Computed values

At the r²SCAN+SOC level, Sc2Fe2Ga in Immm shows an orbital moments (spins along c, Sc) of -0.004 μB and an orbital moments (spins along a, Sc) of -0.002 μB. At the HSE06+D3 level, HfSe$_2$ in No. 164 shows a magnetic moment of 0.00 μB/atom. According to r2SCAN, AgRhSe$_4$ in No. 10 has a permittivity at 633 nm (ε1) of 2.5 and a permittivity at 633 nm (ε2) of 18. According to r²SCAN+rVV10, Ba2IrAgN in P4/mmm has a daylight through a 10 nm film of 41 %, a width of hyperbolic range of 0.00 eV and a mean interband ε2 from 800 to 2500 nm of 8.0. According to HSE06, Rb2PdCl3Br in Amm2 has a highest zone-centre vibration of the computed cell of 321.7 cm⁻¹. At the r2SCAN level, MnSiB in No. 11 shows an elastic constant (C46) of -21.2 GPa. At the r2SCAN level, Rh$_4$PtB$_2$ in No. 46 shows an interband ε2 (3 eV) of 13 and an interband ε2 (5 eV) of 7.9. According to r²SCAN+SOC, MnV$_2$Te$_4$ in No. 227 has an orbital moments (spins along a, Mn) of 0.030 μB, an orbital moments (spins along a, V) of -0.061 μB and an orbital moments (spins along a, Te) of 0.013 μB.